Simulation summary

When Au9In4 with Cu on 4 of 36 Au sites is calculated with DFT-r2SCAN, the volume change on forming from the elements is -6.53 %, the heat of formation is -0.154 eV/atom and the energy above competing phases is 0.023 eV/atom.

When tetragonal Nb$_{5}$Al$_{2}$Sb (space group I4/mcm, tetragonal) is calculated with DFT-r2SCAN, the energy above hull is 26 meV/atom, the cohesive energy is 5.59 eV/atom, the states at Fermi level is 0.29 per eV per atom, the unenhanced Sommerfeld coefficient is 5.44 mJ/(mol K²), the density is 7.43 g/cm³ and the formation energy with spin-orbit coupling is -0.358 eV/atom.

We ran DFT-r2SCAN on LiBaPt2Sn2 (space group P-3m1) and found that its energy above hull is 7 meV/atom, its cohesive energy is 4.41 eV/atom, its states at Fermi level is 0.52 per eV per atom, its unenhanced Sommerfeld coefficient is 7.38 mJ/(mol K²), its density is 8.97 g/cm³ and its formation energy with spin-orbit coupling is -0.799 eV/atom.

When rhombohedral ScCr$_{2}$VO$_{6}$ (space group R3, rhombohedral) is calculated with r²SCAN+U, the vibrational entropy (50 K) is 3 J/(mol K), the vibrational entropy (100 K) is 21 J/(mol K), the vibrational entropy (200 K) is 84 J/(mol K), the vibrational entropy (298 K) is 148 J/(mol K), the vibrational entropy (600 K) is 295 J/(mol K) and the vibrational entropy (1000 K) is 416 J/(mol K).